compound	space group	functional	result
hexagonal Cu1 Li1	P6̄m2	r2SCAN	unit cell volume (Z = 1) 24.84 Å³
monoclinic Ir1 Ni3 Si4	Pm	r2SCAN	unit cell volume (8 atoms) 100.8 Å³
orthorhombic Ga1 In1 O3	Cmcm	PBEsol	unit cell volume 206.1 Å³; number of formula units Z 4
tetragonal Ge1 Li2 Te4 Zn1	I4̄2m	PBEsol	unit cell volume 458.8 Å³; number of atoms in the cell 16
Sr4As2ClBr	P-1	PBEsol	unit cell volume (16 atoms) 489.6 Å³
trigonal In6 S3 Se2 Te1	P3m1	rev-vdW-DF2	unit cell volume 349.9 Å³; number of atoms in the cell 12
cubic LaAlO3	Pm-3m	PBE	unit cell volume 55.30 Å³; number of atoms in the cell 5; volume per atom 11.06 Å³
tetragonal Ni1 Pd5	P4/mmm	r2SCAN	unit cell volume 85.74 Å³; number of formula units Z 1; volume per atom 14.29 Å³